Calculated properties

Q: What does HSE06 + spin-orbit coupling give for n-type carriers in Cs7Au5O2 (space group Immm, no. 71)?
A: The Seebeck coefficient at 600 K (doping 1e+18 per cm³) is -554 μV/K, the Seebeck coefficient at 600 K (doping 1e+19 per cm³) is -359 μV/K, the Seebeck coefficient at 600 K (doping 1e+20 per cm³) is -182 μV/K and the Seebeck coefficient at 600 K (doping 1e+21 per cm³) is -53 μV/K.

Q: What does r2SCAN + spin-orbit coupling give for p-type carriers in LaBiOSe2 (space group P4/nmm, no. 129) (remark: The undoped crystal's own electrons and holes change the coefficient by 10 μV/K or more up to 10¹⁹ per cm³ at 600 K and up to 10²⁰ at 900 K, and the second set's often at heavier doping and lower temperature too. Those values, of which some even have their sign reversed, hang on the gap, and on giving electrons and holes the same relaxation time. r2SCAN usually makes a gap too narrow. HSE06 gives these bands a gap of 0.44 eV)?
A: The Seebeck coefficient at 600 K (doping 1e+18 per cm³) is -83 μV/K, the Seebeck coefficient at 600 K (doping 1e+19 per cm³) is 259 μV/K, the Seebeck coefficient at 600 K (doping 1e+20 per cm³) is 189 μV/K and the Seebeck coefficient at 600 K (doping 1e+21 per cm³) is 94 μV/K.

Task: estimate the HSE06 + spin-orbit coupling result for p-type carriers in KP (space group P2_12_12_1, no. 19).
Answer: Seebeck coefficient at 600 K (doping 1e+18 per cm³) 670 μV/K, Seebeck coefficient at 600 K (doping 1e+19 per cm³) 472 μV/K, Seebeck coefficient at 600 K (doping 1e+20 per cm³) 279 μV/K and Seebeck coefficient at 600 K (doping 1e+21 per cm³) 127 μV/K

Q: What does r2SCAN + spin-orbit coupling give for p-type carriers in BaAg2O4 (space group I4_1/a, no. 88) (remark: The undoped crystal's own electrons and holes change the coefficient by 10 μV/K or more up to 10¹⁹ per cm³ at 900 K, and the second set's often at heavier doping and lower temperature too. Those values hang on the gap, and on giving electrons and holes the same relaxation time. r2SCAN usually makes a gap too narrow; The holes are so heavy that they may hop rather than move in bands, which the calculation assumes)?
A: The Seebeck coefficient at 600 K (doping 1e+18 per cm³) is 865 μV/K, the Seebeck coefficient at 600 K (doping 1e+19 per cm³) is 667 μV/K, the Seebeck coefficient at 600 K (doping 1e+20 per cm³) is 468 μV/K and the Seebeck coefficient at 600 K (doping 1e+21 per cm³) is 271 μV/K.

Q: What does r2SCAN + spin-orbit coupling give for electrons in 1T-SnSe2 (space group P-3m1) (remark: The undoped crystal's own electrons and holes change the coefficient by 10 μV/K or more up to 10¹⁹ per cm³ at 900 K, and the second set's often at heavier doping and lower temperature too. Those values hang on the gap, and on giving electrons and holes the same relaxation time. r2SCAN usually makes a gap too narrow. HSE06 gives these bands a gap of 1.21 eV)?
A: The Seebeck coefficient at 600 K (doping 1e+18 per cm³) is -615 μV/K, the Seebeck coefficient at 600 K (doping 1e+19 per cm³) is -419 μV/K, the Seebeck coefficient at 600 K (doping 1e+20 per cm³) is -227 μV/K and the Seebeck coefficient at 600 K (doping 1e+21 per cm³) is -70 μV/K.

Q: What does r2SCAN + spin-orbit coupling give for holes in Ir4Si5 (space group P21/m) (remark: The undoped crystal's own electrons and holes change the coefficient by 10 μV/K or more up to 10²¹ per cm³ at 300 K, up to 10²¹ at 600 K and up to 10²¹ at 900 K, and the second set's often at heavier doping and lower temperature too. Those values, of which some even have their sign reversed, hang on the overlap, and on giving electrons and holes the same relaxation time. HSE06 gives these bands no gap)?
A: The Seebeck coefficient at 600 K (doping 1e+18 per cm³) is -3 μV/K, the Seebeck coefficient at 600 K (doping 1e+19 per cm³) is -3 μV/K, the Seebeck coefficient at 600 K (doping 1e+20 per cm³) is -3 μV/K and the Seebeck coefficient at 600 K (doping 1e+21 per cm³) is -5 μV/K.

Q: What does HSE06 + spin-orbit coupling give for holes in YS2 (space group C2/m)?
A: The Seebeck coefficient at 600 K (doping 1e+18 per cm³) is 700 μV/K, the Seebeck coefficient at 600 K (doping 1e+19 per cm³) is 502 μV/K, the Seebeck coefficient at 600 K (doping 1e+20 per cm³) is 308 μV/K and the Seebeck coefficient at 600 K (doping 1e+21 per cm³) is 142 μV/K.

Q: What does HSE06 + spin-orbit coupling give for p-type carriers in Ag2GeTe3 (space group Cmc2_1, no. 36)?
A: The Seebeck coefficient at 600 K (doping 1e+18 per cm³) is 438 μV/K, the Seebeck coefficient at 600 K (doping 1e+19 per cm³) is 321 μV/K, the Seebeck coefficient at 600 K (doping 1e+20 per cm³) is 164 μV/K and the Seebeck coefficient at 600 K (doping 1e+21 per cm³) is 65 μV/K.

Task: estimate the HSE06 result for holes in DyVO4 (space group I41/amd).
Answer: Seebeck coefficient at 600 K (doping 1e+18 per cm³) 825 μV/K, Seebeck coefficient at 600 K (doping 1e+19 per cm³) 627 μV/K, Seebeck coefficient at 600 K (doping 1e+20 per cm³) 430 μV/K and Seebeck coefficient at 600 K (doping 1e+21 per cm³) 241 μV/K

Q: What does HSE06 give for n-type carriers in Li3SmBi2 (space group P-3m1, no. 164)?
A: The Seebeck coefficient at 600 K (doping 1e+18 per cm³) is -5 μV/K, the Seebeck coefficient at 600 K (doping 1e+19 per cm³) is -28 μV/K, the Seebeck coefficient at 600 K (doping 1e+20 per cm³) is -138 μV/K and the Seebeck coefficient at 600 K (doping 1e+21 per cm³) is -83 μV/K.

Q: What does r2SCAN + spin-orbit coupling give for n-type carriers in Ba2Mg3F10 (space group C2/m, no. 12)?
A: The Seebeck coefficient at 600 K (doping 1e+18 per cm³) is -499 μV/K, the Seebeck coefficient at 600 K (doping 1e+19 per cm³) is -303 μV/K and the Seebeck coefficient at 600 K (doping 1e+20 per cm³) is -128 μV/K.

Q: What does HSE06 + spin-orbit coupling give for n-type carriers in BaSrMgAs2 (space group Cmc2_1, no. 36)?
A: The Seebeck coefficient at 600 K (doping 1e+18 per cm³) is -483 μV/K, the Seebeck coefficient at 600 K (doping 1e+19 per cm³) is -288 μV/K and the Seebeck coefficient at 600 K (doping 1e+20 per cm³) is -120 μV/K.